Simulation summary

AgCu3P8 (P21, #4), temperature: 300 by Boltzmann equation in PET-MAD, on a structure that the potential relaxed and DFT didn't → off-diagonal share of the lattice thermal conductivity at room temperature in an MLIP-based BTE calculation 29.00 %, relative contribution of four-phonon processes to the scattering of heat-carrying modes at room temperature, from the Boltzmann transport equation with a machine-learned potential 16.0 %, thermal-conductivity-weighted median phonon mean free path at room temperature from the BTE with a machine-learning interatomic potential 8.9 nm, lattice contribution to the a-axis thermal conductivity at room temperature (MLFF + BTE) 0.68 W/mK, MLIP-BTE κ_l ∥ b at room temperature 0.92 W/mK, lattice contribution to the c-axis thermal conductivity at room temperature from Boltzmann transport theory with a machine learning potential (MLP) 0.95 W/mK
Ir5Ta4Zr (P4/mmm, #123) by r2SCAN → Im ε_inter at ħω = 3 eV 26, Im ε_inter at ħω = 5 eV 14
HfY3Li3Se8 (R-3m, #166) by r2SCAN → average volume per atom 24.2 Å^3/atom
SnHgPb2Te4 (P4mm, #99) by r2SCAN → average volume per atom 32.6 Å^3/atom
Li5ReO6 (C2/m) by r2SCAN → static k value 20.3
Cr2NiTe4 (Fd-3m, #227) by r2SCAN → Fermi-level DOS projected onto Ni 3d orbitals (per eV per Ni atom) 1.59, Fermi-level DOS projected onto Cr 3d orbitals (per eV per Cr atom) 0.34, Fermi-level DOS projected onto Te 5s orbitals (per eV per Te atom) 0.019, Fermi-level DOS projected onto Te 5p orbitals (per eV per Te atom) 0.40
ZnPd2Sc (Fm-3m, #225) by r2SCAN → elastic tensor component C11 139 GPa, elastic tensor component C12 134 GPa, elastic tensor component C44 53.9 GPa
TaSnS2(0001) surface (R-3m, #166) by r²SCAN+rVV10 → specific surface energy 0.21 J m⁻²
Y2Pt6B (P-3m1) by r2SCAN → density of states at the Fermi level with spin-orbit coupling 0.17 per eV per atom, E_coh with spin-orbit coupling 5.98 eV atom⁻¹
fergusonite yttrium niobate, niobium vacancy by r²SCAN with HSE06 band edges → (+3/+2) charge transition level below the CBM 4.81 eV, (+2/0) charge transition level above the VBM 1.32 eV, (+2/0) charge transition level below the CBM 3.92 eV, (0/-1) charge transition level above the VBM 2.20 eV, (0/-1) charge transition level below the CBM 3.04 eV
Cs4Re6C4N4S9(01-1) surface (P-1, #2), N termination above N and Cs, from the bulk band edges by r²SCAN+rVV10 → E_vac − E_CBM 2.72 eV
CuY3SiSe7 (P63, #173) by r²SCAN shifted to the HSE06 gap → computed absorption onset relative to the band gap 0.48 eV, optical absorption edge at 10 μm⁻¹ (direct transitions only) 3.32 eV, direct absorption coefficient at 589 nm 0.00 per μm, ideal PCE at 0.5 μm absorber thickness (direct transitions only) 5.4 %
LaPO (P21/m) by HSE06 → computed minimum direct energy gap 0.84 eV
PdW18S35 (P3m1) by vdW-DF3-opt2 → average volume per atom 17.7 Å^3/atom
Ga7AuBa2 (P-4m2, #115) by r2SCAN → Re(ε) at 633 nm -3.0, imaginary part of the dielectric constant at a wavelength of 633 nm 24
Ni2YGe2 (P4/nmm, #129) by r2SCAN → lightness (L*) 72, a* value 2, colour coordinate b* 5, C* 5